{"formula": "In3Sc5N8", "sg": "P3m1", "xc": "GGA-PBEsol", "unit cell volume [Å³]": 220.0, "number of atoms in the cell": 16, "volume per atom [Å³]": 13.75}
{"formula": "double perovskite NaLaMgWO₆", "sg": "No. 4", "xc": "r²SCAN", "cell volume [Å³]": 240.4, "number of atoms in the cell": 20}